Calculated properties

We ran r²SCAN on FeP4 (C2221) and found that its elastic stiffness C11 is 373 GPa, its elastic stiffness C12 is 93.7 GPa, its elastic stiffness C13 is 32.8 GPa, its elastic stiffness C22 is 313 GPa, its elastic stiffness C23 is 16.5 GPa and its elastic stiffness C33 is 359 GPa.
We ran r²SCAN on cubic ScMgZnGa (F-43m, No. 216) and found that its elastic stiffness C11 is 112 GPa, its elastic stiffness C12 is 52.3 GPa and its elastic stiffness C44 is 63.0 GPa.
We ran r2SCAN+rVV10 on triclinic C14H20Cl2N4O4 (P-1, No. 2) and found that its elastic stiffness C24 is 10.2 GPa, its elastic stiffness C25 is 1.0 GPa, its elastic stiffness C26 is 0.3 GPa, its elastic stiffness C34 is -0.9 GPa, its elastic stiffness C35 is 1.0 GPa and its elastic stiffness C36 is 1.8 GPa.
We ran r²SCAN on orthorhombic Hf2ZrIn3 (Cmmm, No. 65) and found that its elastic stiffness C11 is 157 GPa, its elastic stiffness C12 is 84.8 GPa, its elastic stiffness C13 is 75.2 GPa, its elastic stiffness C22 is 157 GPa, its elastic stiffness C23 is 74.5 GPa and its elastic stiffness C33 is 157 GPa.
We ran r²SCAN on tetragonal ordered Zr3In0.75Ga0.25 (P4/mmm, No. 123) and found that its elastic stiffness C11 is 147 GPa, its elastic stiffness C12 is 77.4 GPa, its elastic stiffness C13 is 77.8 GPa, its elastic stiffness C33 is 147 GPa, its elastic stiffness C44 is 74.7 GPa and its elastic stiffness C66 is 75.6 GPa.
We ran r2SCAN+rVV10 on triclinic (NH4)2Mg3(HPO4)4·8H2O (P-1, No. 2) and found that its elastic stiffness C44 is 23.5 GPa, its elastic stiffness C55 is 21.0 GPa, its elastic stiffness C66 is 21.0 GPa, its elastic stiffness C14 is 1.9 GPa, its elastic stiffness C15 is -2.6 GPa and its elastic stiffness C16 is -0.5 GPa.
We ran r²SCAN on hexagonal SrPt3In2 (P6/mmm, No. 191) and found that its elastic stiffness C11 is 177 GPa, its elastic stiffness C12 is 63.0 GPa, its elastic stiffness C13 is 90.8 GPa, its elastic stiffness C33 is 265 GPa and its elastic stiffness C44 is 53.4 GPa.
When Zr4AlC2S (P-6m2) is calculated with r²SCAN, the elastic stiffness C11 is 295 GPa, the elastic stiffness C12 is 71.2 GPa, the elastic stiffness C13 is 79.8 GPa, the elastic stiffness C33 is 270 GPa and the elastic stiffness C44 is 115 GPa.
We ran r2SCAN+rVV10 on monoclinic Bi2SnS4 (C2/m, No. 12) (remark: elastically unstable) and found that its elastic stiffness C11 is 61.2 GPa, its elastic stiffness C12 is 27.3 GPa, its elastic stiffness C13 is 23.3 GPa, its elastic stiffness C22 is 93.5 GPa, its elastic stiffness C23 is 20.3 GPa and its elastic stiffness C33 is 69.1 GPa.
When monoclinic Rb6Sn5I6F10 (C2/m, No. 12) is calculated with r2SCAN+rVV10, the elastic stiffness C46 is 0.0 GPa.
We ran r2SCAN+rVV10 on triclinic C20H14N2 (P-1, No. 2) and found that its elastic stiffness C45 is 3.5 GPa, its elastic stiffness C46 is 8.2 GPa and its elastic stiffness C56 is 8.4 GPa.
We ran r²SCAN on LaCoRhGa2 (P21/m) and found that its elastic stiffness C11 is 164 GPa, its elastic stiffness C12 is 68.2 GPa, its elastic stiffness C13 is 86.9 GPa, its elastic stiffness C22 is 152 GPa, its elastic stiffness C23 is 59.4 GPa and its elastic stiffness C33 is 130 GPa.
When orthorhombic Mg3Ni4P4 (Immm, No. 71) is calculated with r²SCAN, the elastic stiffness C11 is 243 GPa, the elastic stiffness C12 is 75.2 GPa, the elastic stiffness C13 is 80.0 GPa, the elastic stiffness C22 is 279 GPa, the elastic stiffness C23 is 79.3 GPa and the elastic stiffness C33 is 258 GPa.
We ran r²SCAN on tetragonal Sc5RuIr4 (P4/mmm, No. 123) and found that its elastic stiffness C11 is 292 GPa, its elastic stiffness C12 is 119 GPa, its elastic stiffness C13 is 115 GPa, its elastic stiffness C33 is 298 GPa, its elastic stiffness C44 is 83.2 GPa and its elastic stiffness C66 is 83.8 GPa.
We ran r²SCAN on rhombohedral Hf3N2 (R-3c, No. 167) and found that its elastic stiffness C11 is 408 GPa, its elastic stiffness C12 is 138 GPa, its elastic stiffness C13 is 126 GPa, its elastic stiffness C33 is 419 GPa, its elastic stiffness C44 is 137 GPa and its elastic stiffness C14 is 0.0 GPa.
We ran r2SCAN+U+rVV10 on monoclinic FeP5O15 (P2_1/m, No. 11) and found that its elastic stiffness C11 is 54.6 GPa, its elastic stiffness C12 is 14.5 GPa, its elastic stiffness C13 is 4.0 GPa, its elastic stiffness C22 is 108 GPa, its elastic stiffness C23 is 22.7 GPa and its elastic stiffness C33 is 59.4 GPa.